Within r2SCAN meta-GGA, ZnCd$_{3}$Ge$_{2}$Si$_{2}$O$_{12}$ [P1, triclinic] is found to have a cell volume of 191.1 Å³, a number of atoms in the cell of 20 and a volume per atom of 9.556 Å³. Within MEAM (force field), Co$_{3}$NiAl$_{4}$ [Im-3m, cubic] is found to have a unit cell volume (Z = 2) of 187.7 Å³. La$_{2}$CuTe [Cmcm, orthorhombic] was studied in r2SCAN+rVV10, where its cell volume equals 466.7 Å³, its number of formula units Z equals 4 and its volume per atom equals 29.17 Å³. Within r2SCAN meta-GGA, Tb3ScS6 [C2/m] is found to have a cell volume V of 442.6 Å³ and a number of formula units Z of 2. Hg$_{4}$S$_{3}$Te [Amm2, orthorhombic] was studied in SevenNet-l3i5+D3(BJ) (machine-learned potential), where its volume of the unit cell equals 451.6 Å³ and its number of atoms in the cell equals 16. AgBiO$_{2}$ [Pc, monoclinic] was studied in optB86b-vdW, where its unit cell volume equals 132.4 Å³ and its number of formula units Z equals 2. Within r2SCAN meta-GGA, hexagonal NbB$_{2}$ is found to have a volume of the conventional unit cell (3 atoms) of 27.68 Å³. Within HSE06 hybrid DFT, Li$_{7}$Mn$_{9}$Rh$_{7}$O$_{32}$ [R3m, rhombohedral] is found to have a cell volume V (hexagonal axes, Z = 3) of 1688 Å³. CdO [P63/mmc] was studied in DFT-LDA, where its unit cell volume equals 59.33 Å³, its number of formula units Z equals 2 and its volume per atom equals 14.83 Å³. Nb$_{2}$PtAl$_{3}$ [P6$_{3}$/mmc, hexagonal] was studied in r2SCAN+rVV10, where its volume of the conventional unit cell equals 186.0 Å³, its number of formula units Z equals 2 and its volume per atom equals 15.50 Å³. Within r2SCAN meta-GGA, AgInS$_{2}$ [R3m, rhombohedral] is found to have a conventional cell volume (hexagonal axes) of 263.0 Å³ and a number of atoms in the cell of 12. TiTa2Nb3 [P4/mmm] was studied in HSE06 hybrid DFT, where its volume of the conventional unit cell (Z = 1) equals 106.8 Å³. Ba7U7O24 [P1] was studied in r2SCAN+U, where its unit-cell volume equals 664.2 Å³ and its number of atoms in the cell equals 38. NaSrHgBi [F-43m] was studied in r2SCAN+rVV10, where its volume of the unit cell equals 480.0 Å³, its number of atoms in the cell equals 16 and its volume per atom equals 30.00 Å³. YInS$_{2}$ [R-3m, rhombohedral] was studied in r2SCAN+rVV10, where its cell volume (hexagonal axes) equals 303.6 Å³ and its number of formula units Z equals 3. Within r2SCAN meta-GGA, K$_{2}$YBiTe$_{4}$ [P2/m, monoclinic] is found to have a unit cell volume (8 atoms) of 292.3 Å³.